compound; symmetry; method; edge wavenumber ratio ν_high/ν_low for the first gap in the r2SCAN lattice vibration spectrum (1 in the absence of a gap); zero-point vibrational energy (ZPVE) from the r2SCAN meta-GGA [meV per atom]; DFT (r2SCAN) vibrational entropy at T = 298 K [J/(mol K)]
Li3H2F; Cmc21; r2SCAN, harmonic; 1.24; 100.5; 77.4